formula, space group, method, result
tetragonal LiBaCuSiTe4, I-4, HSEsol, net moment 0.00 μB per formula unit
monoclinic Zr3S4, C2/m, r²SCAN, net magnetic moment 0.00 μB per formula unit
B1 MgO, -, r²SCAN, magnetic moment 0.00 μB/formula unit
rhombohedral La2Ga2Se, R-3m, r²SCAN+D4, magnetic moment per formula unit 0.00 μB
MgCu2-type YFe2, -, BEEF-vdW, net moment 3.55 μB per formula unit
Re2IrB6, P-62m, r²SCAN, magnetic moment 0.00 μB/formula unit
triclinic Y5RuGa, P-1, r²SCAN, net moment 0.00 μB/formula unit
Ti3Ta3Se8, P-6, r²SCAN+rVV10, total spin moment 0.00 μB/formula unit